r2SCAN meta-GGA run on MgCu2Si (space group Cmcm) finished: C44 = 19.7 GPa, C55 = 40.2 GPa, C66 = 18.5 GPa
r2SCAN meta-GGA run on Bi2Pt2ZrMg (space group I-42d, no. 122), evaluated at temperature T = 300 K finished: median phonon MFP for thermal transport = 72 nm, median group velocity of heat-carrying phonons = 1.8 km s⁻¹, median lifetime of heat-carrying phonons = 38 ps
HSE06 with spin–orbit coupling run on AgInSeS (space group I212121) finished: number density of carriers of each sign without doping at 900 K = 1.4e+16 per cm³
DD-RSH-CAM+SOC run on CdGe2Br6 (space group C2/m, no. 12) finished: calculated band gap = 3.83 eV
r2SCAN meta-GGA run on Al2Cu3Ca2 (space group C2/m, no. 12) finished: density of electronic states at εF = 0.44 per eV per atom
r2SCAN meta-GGA run on SnFe2 (space group P-3m1, no. 164), antiferromagnetic order between adjacent (11-20) planes finished: near-Fermi-level density of states (DOS, window half-width ≈ 0.4 eV) = 0.767 states/eV per atom, highest spin moment of any atom = 2.820 μ_B
BLYP run on CdBi2S4 (space group C2/m, no. 12) finished: V/N = 28.7 Å³ per atom
r2SCAN meta-GGA run on Mn5VSi2 (space group R-3m, no. 166) finished: ε″ (interband, 0.5 eV) = 39, ε″ (interband, 0.75 eV) = 23, ε″ (interband, 1 eV) = 18, ε″ (interband, 1.25 eV) = 19, ε″ (interband, 1.5 eV) = 22, ε″ (interband, 2 eV) = 23